{"compound": "Ba4Ag3", "space_group": "R-3m", "method": "DFT (r2SCAN)", "colour CIELAB (L*)": 60, "colour CIELAB (a*)": -1, "colour CIELAB (b*)": -15, "colour CIELAB (C*)": 15}
{"compound": "tin telluride", "space_group": "Pnma", "method": "r²SCAN + SOC", "remark": "The undoped crystal's own electrons and holes change the coefficient by 10 μV/K or more up to 10¹⁸ per cm³ at 300 K, up to 10¹⁹ at 600 K and up to 10²⁰ at 900 K, and the second set's often at heavier doping and lower temperature too. Those values, of which some even have their sign reversed, hang on the gap, and on giving electrons and holes the same relaxation time. r2SCAN usually makes a gap too narrow. HSE06 gives these bands a gap of 0.37 eV", "undoped Seebeck coefficient (600 K) [μV/K]": -82, "undoped Seebeck coefficient (900 K) [μV/K]": -84}